DFT results

NaCdBr3 (space group R3c) | r²SCAN+rVV10 | net magnetic moment: 0.00 μB/atom